Simulation summary

[HSEsol] Bi1 In1 La2 O7 in P4₁22, #91: net magnetic moment = 0.00 μB/formula unit
[r2SCAN] Al6 La4 O24 Si1 Sr4 W1 in R3, #146: net magnetic moment = 0.00 μB/formula unit
[r2SCAN] Mg1 O8 Zn7 in Cm, #8: magnetic moment = 0.00 μB per formula unit
[r2SCAN] Ga1 Ni6 Ti1 in P4/mmm, #123 (remark: the magnetic order is undecided): net magnetisation per formula unit = 0.59 Bohr magnetons
[r2SCAN] K2NiF4-type Sr₂MnO₄: total magnetic moment = 0.00 μB per formula unit
[r2SCAN] NaFeNbS3 in P21/m: total magnetic moment = 0.00 μB per formula unit
[r2SCAN+rVV10] Ir2CoAl4 in P4/mmm (remark: another spin order may be lower): net magnetic moment = 0.63 μB per formula unit
[r2SCAN] Be2 Hf2 Tl1 in P4/mbm, #127: net magnetisation per formula unit = 0.00 Bohr magnetons
[r2SCAN+rVV10] Cu2 F1 P1 in P1̄, #2: net magnetic moment = 0.00 μB per formula unit
[BLYP] F6 Li1 Os1 in P312, #149 (remark: another spin order may be lower): magnetic moment per formula unit = 3.00 μB
[PBEsol] Al1 Co1 Cu2 in P4mm, #99: magnetic moment = 0.21 μB/formula unit
[r2SCAN] TaNb in Cmmm: total magnetic moment = 0.00 μB/formula unit